Measured properties

## Rb2S (CaF2 type (C1), Fm-3m, Z = 4)
Measured results
unit-cell volume: 445.9 Å³